Simulation summary

When La4MgAg5 in P4/mmm, no. 123 is calculated with r2SCAN, the atomic volume is 25.9 Å^3/atom.